| Formula | Space group | Method | Remark | Result |
|---|---|---|---|---|
| VNiSb | F-43m | PBEsol | - | unit cell volume (12 atoms) 196.8 Å³; volume per atom 16.40 Å³ |
| Co10SiGe | Imm2 | HISS | doubtful: the cell isn't fully relaxed | volume of the conventional unit cell 298.7 Å³; number of formula units Z 2 |
| Cu2BeSnTe4 | I-4 | r2SCAN+rVV10 | - | cell volume V 426.4 Å³; number of atoms in the cell 16 |
| Ni2F7 | I4/mmm | r2SCAN | - | unit cell volume 214.6 Å³; number of atoms in the cell 18 |
| CdO | F-43m | SevenNet-0 (machine-learned potential) | - | conventional cell volume (8 atoms) 136.4 Å³ |
| MoWSe4 | P3m1 | vdW-DF-C09 | - | conventional cell volume (6 atoms) 118.9 Å³ |
| MgZn5O6 | P31m | PBE | - | volume of the conventional unit cell 148.4 Å³; number of atoms in the cell 12 |
| YAcRb2S4 | P2/m | r2SCAN | - | unit cell volume (8 atoms) 242.3 Å³; volume per atom 30.28 Å³ |
| PbCuCoRe | F-43m | MACE-MPA-0 (machine-learned potential) | - | unit cell volume (Z = 4) 240.9 Å³ |
| SiTe2O6 | P21/c | PBE | - | unit cell volume (Z = 2) 249.7 Å³ |
| Pt4GeSi3 | R3m | vdW-DF-C09 | - | volume of the unit cell (hexagonal axes) 368.2 Å³; number of formula units Z 3 |
| MnP2O6 | C2 | r2SCAN+rVV10 | - | unit cell volume 238.1 Å³; number of atoms in the cell 18 |